Computed values

## Ni<sub>3</sub>Cu<sub>4</sub>Zn (space group C2/m)
r²SCAN results
shear modulus: 67.4 GPa
Young's modulus: 180 GPa
Poisson ratio: 0.33
density: 9.20 g/cm³
hydrostatic bulk modulus: 179 GPa
universal anisotropy index: 1.7

## MgRh<sub>4</sub>Zn<sub>2</sub>Ga (space group P4/mmm)
r²SCAN results
shear modulus: 87.3 GPa
Young's modulus: 225 GPa
Poisson ratio: 0.29
density: 9.69 g/cm³
hydrostatic bulk modulus: 179 GPa
universal anisotropy index: 0.23

## Sr<sub>2</sub>Rh<sub>4</sub>InSn<sub>3</sub> (space group P-4m2)
r²SCAN results
shear modulus: 29.5 GPa
Young's modulus: 80.5 GPa
Poisson ratio: 0.36
density: 7.92 g/cm³
hydrostatic bulk modulus: 98.0 GPa
universal anisotropy index: 0.28

## TaMnIrZn (space group I-4m2)
r²SCAN results
shear modulus: 53.3 GPa
Young's modulus: 146 GPa
Poisson ratio: 0.37
density: 13.8 g/cm³
hydrostatic bulk modulus: 194 GPa
universal anisotropy index: 13

## Y<sub>2</sub>Pt<sub>4</sub>GaGe<sub>3</sub> (space group P-4m2)
r²SCAN results
shear modulus: 20.0 GPa
Young's modulus: 57.3 GPa
Poisson ratio: 0.43
density: 11.3 g/cm³
hydrostatic bulk modulus: 144 GPa
universal anisotropy index: 14

## Sm<sub>3</sub>Ga<sub>5</sub>O<sub>12</sub> (space group Ia-3d)
r²SCAN results
shear modulus: 87 GPa
Young's modulus: 223 GPa
measured: shear modulus 85.06 GPa (garnet, 293 K, Hill average of single-crystal elastic constants, ultrasonic pulse)

## BaBiAuSe<sub>3</sub> (space group P2<sub>1</sub>/m)
r2SCAN+rVV10 results
shear modulus: 21.0 GPa
Young's modulus: 54.0 GPa
Poisson ratio: 0.29
density: 7.60 g/cm³
hydrostatic bulk modulus: 40.0 GPa
universal anisotropy index: 1.2

## Y<sub>2</sub>MgSnO<sub>6</sub> (space group P2<sub>1</sub>/c)
r²SCAN results
shear modulus: 81 GPa
Young's modulus: 209 GPa

## Al<sub>10</sub>Si<sub>2</sub>O<sub>19</sub> (space group Pm)
r²SCAN results
shear modulus: 69.4 GPa
Young's modulus: 176 GPa
Poisson ratio: 0.27
density: 3.02 g/cm³
hydrostatic bulk modulus: 115 GPa
universal anisotropy index: 1.1
measured: Al5SiO9.5 (alloy, mullite, Pbam): density 3.1 g/cm³ (single crystal, 298 K), bulk modulus 169.4 GPa (single crystal, 298 K, derived from single-crystal elastic constants, Brillouin spectroscopy)

## SrCu4BiP2 (space group P4/mmm)
r²SCAN results
shear modulus: 33.7 GPa
Young's modulus: 87.1 GPa
Poisson ratio: 0.29
density: 6.89 g/cm³
hydrostatic bulk modulus: 69.6 GPa
universal anisotropy index: 0.88

## Mn<sub>5</sub>GeSi<sub>2</sub> (space group Amm2)
r²SCAN results
shear modulus: 80 GPa
Young's modulus: 202 GPa

## BiRhO<sub>3</sub> (space group R3c)
r²SCAN results
shear modulus: 58.5 GPa
Young's modulus: 155 GPa
Poisson ratio: 0.32
density: 9.65 g/cm³
hydrostatic bulk modulus: 133 GPa
universal anisotropy index: 1.8

## C<sub>4</sub>H<sub>7</sub>CdN<sub>3</sub>O<sub>6</sub>S (space group P-1)
r2SCAN+rVV10 results
shear modulus: 9.8 GPa
Young's modulus: 26.2 GPa
Poisson ratio: 0.33
density: 2.47 g/cm³
hydrostatic bulk modulus: 24.7 GPa
universal anisotropy index: 2.9

## hcp Er
r²SCAN results
shear modulus: 31.9 GPa
Young's modulus: 77.1 GPa
Poisson ratio: 0.21
density: 8.92 g/cm³
hydrostatic bulk modulus: 44.1 GPa
universal anisotropy index: 0.05
measured: shear modulus 28.3 GPa (hexagonal), Young's modulus 73.4 GPa (hcp), Poisson's ratio 0.24 (hcp), density 9.06 g/cm³ (293 K, macroscopic), bulk modulus 41.1 GPa (298 K, isothermal)

## LaCoCuSi<sub>2</sub> (space group I-4m2)
r²SCAN results
shear modulus: 80.3 GPa
Young's modulus: 195 GPa
Poisson ratio: 0.22
density: 6.28 g/cm³
hydrostatic bulk modulus: 114 GPa
universal anisotropy index: 0.33

## Ti<sub>2</sub>Rh<sub>4</sub>Zn<sub>3</sub> (space group P-3m1)
r²SCAN results
shear modulus: 57.7 GPa
Young's modulus: 157 GPa
Poisson ratio: 0.36
density: 9.33 g/cm³
hydrostatic bulk modulus: 189 GPa
universal anisotropy index: 2.8

## AlV<sub>3</sub>O<sub>6</sub> (space group C2)
r2SCAN+U results
shear modulus: 74.2 GPa
Young's modulus: 192 GPa
Poisson ratio: 0.29
density: 4.31 g/cm³
hydrostatic bulk modulus: 155 GPa
universal anisotropy index: 0.03

## BiFe(BO<sub>3</sub>)<sub>2</sub> (space group R-3)
r2SCAN+U results
shear modulus: 68 GPa
Young's modulus: 178 GPa

## Ca<sub>2</sub>Ti<sub>7</sub>O<sub>16</sub> (space group R-3)
r²SCAN results
shear modulus: 98.0 GPa
Young's modulus: 254 GPa
Poisson ratio: 0.30
density: 4.29 g/cm³
hydrostatic bulk modulus: 209 GPa
universal anisotropy index: 0.59

## Ti<sub>3</sub>GeO (space group Cmcm)
r²SCAN results
shear modulus: 86.3 GPa
Young's modulus: 222 GPa
Poisson ratio: 0.29
density: 5.79 g/cm³
hydrostatic bulk modulus: 174 GPa
universal anisotropy index: 1.2

## TmMnGe (space group Pnma)
r²SCAN results
shear modulus: 61 GPa
Young's modulus: 149 GPa

## Hf<sub>4</sub>Co<sub>4</sub>Ge<sub>7</sub> (space group I4/mmm)
r²SCAN results
shear modulus: 104 GPa
Young's modulus: 261 GPa
Poisson ratio: 0.25
density: 10.9 g/cm³
hydrostatic bulk modulus: 174 GPa
universal anisotropy index: 0.14

## RbLa<sub>2</sub>Ag<sub>3</sub>Te<sub>8</sub> (space group P4mm)
r2SCAN+rVV10 results
shear modulus: 13 GPa
Young's modulus: 36 GPa

## AmOCl (space group P4/nmm)
r²SCAN results
shear modulus: 37.8 GPa
Young's modulus: 97.4 GPa
Poisson ratio: 0.29
density: 8.93 g/cm³
hydrostatic bulk modulus: 74.2 GPa
universal anisotropy index: 0.65
measured: density 8.96 g/cm³ (tetragonal, 298 K)